ScHfCo in C2/m; DFT (r2SCAN); plasma frequency 2.14 eV; rms Fermi velocity 2.14 ×10⁵ m/s; resistivity times mean free path 24.4 ×10⁻¹⁶ Ω m²; lowest plasma frequency 1.62 eV; highest plasma frequency 2.51 eV; resistivity times mean free path along best axis 18.6 ×10⁻¹⁶ Ω m²
CaRuIr$_2$Ga$_4$ in R$\bar{3}$m; DFT (r2SCAN); plasma frequency 3.85 eV; rms Fermi velocity 5.16 ×10⁵ m/s; resistivity times mean free path 20.1 ×10⁻¹⁶ Ω m²; lowest plasma frequency 1.47 eV; highest plasma frequency 4.60 eV; resistivity times mean free path along best axis 14.9 ×10⁻¹⁶ Ω m²